Calculated properties

LDA run on monoclinic ordered CdS0.75Se0.25 (Cm, No. 8) finished: volume per atom = 25.1 Å^3/atom
r²SCAN run on Ti3CO3 (P21/m), (001) surface, ending in TiO2 over Ti2C finished: isotropic surface stress f (tensile positive) = 0.3 N/m
r2SCAN+rVV10 run on rhombohedral LaAgPoS (R-3m, No. 166) finished: electron DOS effective mass = 2.6 m_e, 300 K effective density of conduction-band states NC = 1.1e+20 cm⁻³, ΔE to next CB = 0.55 eV, mh = 0.83 m_e, mdh* = 2.1 m_e, effective valence band density of states (300 K) = 7.7e+19 cm⁻³
r2SCAN+rVV10 run on RbScSe2 (P63/mmc) finished: electron DOS effective mass = 1.8 m_e, 300 K effective density of conduction-band states NC = 6e+19 cm⁻³, ΔE to next CB = 0.14 eV, mh = 0.70 m_e, mdh* = 2.5 m_e, effective valence band density of states (300 K) = 1e+20 cm⁻³
r2SCAN+rVV10 run on monoclinic potassium calcium lead bromide (K2CaPbBr6) (P21/c, No. 14) finished: abs(CQ) for Ca = 0.399 MHz, highest NQR transition frequency for Ca = 0.086 MHz, main component Vzz of the EFG tensor at Pb = 2.80 ×10²¹ V/m², ηQ(Pb) = 0.84
r2SCAN+rVV10 with HSE06 band edges run on vertical GaS/ZrNI heterostructure of monolayers finished: CBO (GaS − ZrNI) = 0.684 eV
r²SCAN run on tetragonal yttrium bismuth oxide (Y2BiO2) (I4/mmm, No. 139), Sr at infinite dilution (remark: it replaces Y) finished: enthalpy of solution at saturation = 0.81 eV, volume change ΔV = 11.8 Å³ per solute atom
BLYP run on tetragonal barium cobalt germanide (BaCo2Ge2) (I4/mmm, No. 139) finished: electronic density of states near the Fermi level (within about 0.2 eV) = 0.516 states/eV per atom